1. AgNbO$_{4}$Pd (C2): r2SCAN meta-GGA net magnetic moment per formula unit 0.00 μB
2. perovskite H$_{3}$LiNi: DFT (PBE) net magnetic moment per formula unit 0.00 μB
3. SiTi$_{2}$Zn$_{3}$ (P2/m): r2SCAN meta-GGA net magnetic moment per formula unit 0.00 μB
4. DyHS (P$\bar{6}$m2): PBEsol+SOC (remark: other calculations of this phase find no net moment) net magnetic moment per formula unit 4.90 μB
5. Li$_{2}$Mn$_{3}$O$_{8}$Si$_{2}$ (P1): r2SCAN+U net magnetic moment per formula unit 0.00 μB
6. Al$_{3}$Fe$_{4}$Si (P4/mmm): TM (remark: other calculations of this phase find no net moment) net magnetic moment per formula unit 1.72 μB
7. BeCdGe2P4 (I-4): HSE06 hybrid DFT net magnetic moment per formula unit 0.00 μB
8. CoMn$_{3}$Sn$_{4}$ (P4/mmm): rSCAN (remark: another spin order may be lower) net magnetic moment per formula unit 10.68 μB
9. Mn$_{3}$Ni$_{2}$PtSb$_{3}$ (P3m1): PW91 net magnetic moment per formula unit 12.01 μB
10. Mn2As (P4/nmm): optB88-vdW+SOC (remark: other calculations of this phase find no net moment) net magnetic moment per formula unit 5.76 μB
11. Co$_{2}$FeNi (P4/mmm): DFT-LDA net magnetic moment per formula unit 6.09 μB
12. AgFeO$_{2}$ (Cmcm): PBE+U net magnetic moment per formula unit 0.00 μB
13. Hf$_{2}$N$_{4}$Y$_{3}$ (P$\bar{3}$m1): rev-vdW-DF2 net magnetic moment per formula unit 0.00 μB
14. Tl2TeO3 (C2): optB86b-vdW net magnetic moment per formula unit 0.00 μB
15. TeSe6Cl2 (C2/c): r2SCAN+rVV10 net magnetic moment per formula unit 0.00 μB
16. Bi$_{2}$BrClDy$_{2}$Nd$_{2}$O$_{8}$ (P4mm): r2SCAN meta-GGA (remark: 4f moments left out) net magnetic moment per formula unit 0.00 μB
17. KLa$_{2}$O$_{6}$Pa (P$\bar{3}$m1): r2SCAN meta-GGA net magnetic moment per formula unit 0.00 μB
18. cementite (CFe$_{3}$) (Pnma): LAK net magnetic moment per formula unit 8.0 μB
19. MoRh$_{3}$V$_{2}$ (P4/mmm): r2SCAN meta-GGA net magnetic moment per formula unit 0.00 μB
20. LiCaN (Pnma): DFT (PBE) net magnetic moment per formula unit 0.00 μB
21. Ag$_{7}$InO$_{28}$P$_{8}$ (C2): r2SCAN meta-GGA (remark: the magnetic order is undecided) net magnetic moment per formula unit 0.04 μB
22. CoMn$_{4}$Pt$_{3}$ (C2/m): r2SCAN meta-GGA (remark: not the ground state) net magnetic moment per formula unit 18.53 μB
23. Li6MnB4O10 (P-1): r2SCAN meta-GGA (remark: another spin order may be lower) net magnetic moment per formula unit 5.00 μB
24. HfSe$_{8}$V$_{3}$ (P1): DFT (PBE) (remark: another spin order may be lower) net magnetic moment per formula unit 3.11 μB